Simulation summary

## Ga1 Mn3 (Fm-3m)
MACE-MPA-0 (machine-learned potential) results
remark: not the ground state
unit cell volume: 198.6 Å³
number of formula units Z: 4
volume per atom: 12.41 Å³

## TiPd9Bi2 (P4/mmm)
DFT-r2SCAN results
unit cell volume: 197.2 Å³
number of atoms in the cell: 12

## Mn3CuAs2 (Pnma)
DFT-PBE results
unit cell volume (24 atoms): 329.3 Å³

## As2 Mn1 O5 (P1)
r2SCAN+U results
unit cell volume: 247.2 Å³
number of atoms in the cell: 16

## Sc3Hf2N4 (R-3m)
N12 results
unit cell volume (hexagonal axes, Z = 3): 336.7 Å³

## C4 Ge1 Si5 (I-4)
DFT-PBE results
unit cell volume: 244.6 Å³
number of formula units Z: 2

## Cd3 Ga5 Mg1 (Fmm2)
DFT-r2SCAN results
unit cell volume: 701.8 Å³
number of formula units Z: 4

## Al1 In1 N3 Sc1 (Cm)
PET-OMAD-S (machine-learned potential) results
unit cell volume (Z = 4): 316.7 Å³

## Au1 Ba2 Rh1 Sr6 (Fm-3m)
DFT-r2SCAN results
unit cell volume: 1863 Å³
number of formula units Z: 4

## Fe1 Ni12 Pd3 (P4/mmm)
MACE-MPA-0 (machine-learned potential) results
unit cell volume: 190.4 Å³
number of atoms in the cell: 16

## Ge2 Nb1 Sb2 Zr1 (P4mm)
DFT-r2SCAN results
unit cell volume (Z = 1): 120.8 Å³

## Ca2NiRh3Ga4 (P-4m2)
DFT-r2SCAN results
unit cell volume (Z = 1): 176.1 Å³